Simulation summary

Calculations on BaTiO3 in Amm2 with MACE-MPA-0 (machine-learned potential) yield a cell volume V of 134.9 Å³ and a number of atoms in the cell of 10.
With r²SCAN+rVV10, we obtain for cubic TiTlLi3Se4 in P-43m, cubic a volume of the unit cell of 252.2 Å³ and a number of atoms in the cell of 9.
With HSEsol, we obtain for Y2SiGe in Amm2 a volume of the conventional unit cell of 172.4 Å³ and a number of formula units Z of 2.
With HSE12s, we obtain for rhombohedral HgIr3La2 in R-3m, rhombohedral a conventional cell volume (hexagonal axes) of 359.4 Å³ and a number of formula units Z of 3.
With r²SCAN+rVV10, we obtain for C6H6N4S2 in P21/c a unit cell volume (36 atoms) of 373.3 Å³ and a volume per atom of 10.37 Å³.
Calculations on Rh2Ir5Pt in C222 with DFT-HSE06 yield a conventional cell volume of 223.4 Å³, a number of formula units Z of 2 and a volume per atom of 13.96 Å³.
Calculations on rhombohedral Zn3Cd4Te7 in R3m, rhombohedral with DFT-r2SCAN yield a cell volume V (hexagonal axes) of 1358 Å³, a number of formula units Z of 3 and a volume per atom of 32.33 Å³.
With vdW-DF2, we obtain for cubic NiV4InSe8 in F-43m, cubic (remark: doubtful) a cell volume V (56 atoms) of 1303 Å³.